Simulation summary

With r2SCAN with the gap of HSE06, with independent particles, we obtain for ordered SrZr0.75Ti0.25O3 (No. 2) a highest principal refractive index n_max (λ → ∞) of 2.04 and an effective single-oscillator energy of 9.0 eV.